| Formula | Space group | Method | Result |
|---|---|---|---|
| C11H16N2O3 | P-1 | r²SCAN with spin–orbit coupling | spin splitting ΔE_VB 0.00 meV; valence-band spin-splitting coefficient α 0.00 eV Å; conduction-band spin splitting 0.00 meV; CB spin-splitting coefficient α 0.00 eV Å |
| C2H6O6S2Zn | Cc | r²SCAN with spin–orbit coupling | spin splitting ΔE_VB 1 meV; conduction-band spin splitting 0.00 meV |
| Cs2Al2O(PO4)2 | P-1 | r²SCAN with spin–orbit coupling | spin splitting ΔE_VB 0.00 meV; valence-band spin-splitting coefficient α 0.00 eV Å; conduction-band spin splitting 0.00 meV; CB spin-splitting coefficient α 0.00 eV Å |
| S | P3121 | r²SCAN with spin–orbit coupling | spin splitting ΔE_VB 0.00 meV; valence-band spin-splitting coefficient α 0.08 eV Å; conduction-band spin splitting 0.00 meV |
| RbCeNbO5 | C2/c | r²SCAN with spin–orbit coupling | spin splitting ΔE_VB 0.00 meV; valence-band spin-splitting coefficient α 0.00 eV Å; conduction-band spin splitting 0.00 meV; CB spin-splitting coefficient α 0.00 eV Å |
| C12H16AgClN4O6 | P-421c | r²SCAN with spin–orbit coupling | spin splitting ΔE_VB 0.00 meV; conduction-band spin splitting 1 meV |
| barium zinc fluoride | I4/mcm | r²SCAN with spin–orbit coupling | spin splitting ΔE_VB 0.00 meV; valence-band spin-splitting coefficient α 0.00 eV Å; conduction-band spin splitting 0.00 meV; CB spin-splitting coefficient α 0.00 eV Å |
| KSrBe2(BO3)2F | P63/m | r²SCAN with spin–orbit coupling | spin splitting ΔE_VB 0.00 meV; valence-band spin-splitting coefficient α 0.00 eV Å; conduction-band spin splitting 0.00 meV; CB spin-splitting coefficient α 0.00 eV Å |
| Sr6AsP3 | P21/c | r²SCAN with spin–orbit coupling | spin splitting ΔE_VB 0.00 meV; valence-band spin-splitting coefficient α 0.00 eV Å; conduction-band spin splitting 0.00 meV; CB spin-splitting coefficient α 0.00 eV Å |
| LaAs3O9 | C2221 | r²SCAN with spin–orbit coupling | spin splitting ΔE_VB 0.00 meV; conduction-band spin splitting 0.00 meV |
| PbPt(SO4)2 | C2/m | r²SCAN with spin–orbit coupling | spin splitting ΔE_VB 0.00 meV; valence-band spin-splitting coefficient α 0.00 eV Å; conduction-band spin splitting 0.00 meV; CB spin-splitting coefficient α 0.00 eV Å |
| Na4TlIn3O8 | R-3m | r²SCAN with spin–orbit coupling | spin splitting ΔE_VB 0.00 meV; valence-band spin-splitting coefficient α 0.00 eV Å; conduction-band spin splitting 0.00 meV; CB spin-splitting coefficient α 0.00 eV Å |